{"compound": "Cs2Mo3O10", "space_group": "C2/c, #15", "method": "HSE", "calculated band gap E_g [eV]": 5.08}
{"compound": "Pt2GeSn", "space_group": "Pmma, #51", "method": "GGA-PBEsol", "cell volume per atom [Å³ per atom]": 18.6}
{"compound": "NiPtO2", "space_group": "R-3m, #166", "method": "r2SCAN+U", "average Bader volume per Ni atom [Å3]": 7.5, "average Bader volume per Pt atom [Å3]": 16.6, "average Bader volume per O atom [Å3]": 9.6}
{"compound": "RbPbCrCl6", "space_group": "P312, #149", "method": "r2SCAN+U+rVV10", "spacing between the uppermost valence band and the next one of like spin [eV]": 0.06}
{"compound": "Ba6Sr2RhPt", "space_group": "Fm-3m, #225", "method": "r²SCAN", "electric field gradient (EFG) V_zz at platinum nuclei [×10²¹ V/m²]": 0.00}
{"compound": "Ba3GaAs3", "space_group": "Pnma, #62", "method": "HSE", "calculated minimum direct energy gap [eV]": 1.33, "calculated band-gap energy (incl. SOC) [eV]": 1.29}
{"compound": "CsH2ClF8", "space_group": "P-1, #2", "method": "r²SCAN", "electron effective mass at 6° from [1−10] [m0]": 2.7, "electron effective mass at 7° from [110] [m0]": 21}
{"compound": "eringaite (calcium scandium silicate)", "method": "r²SCAN", "unsigned quadrupole coupling constant (QCC) of O [MHz]": 3.58, "frequency of the uppermost O NQR line [MHz]": 1.06}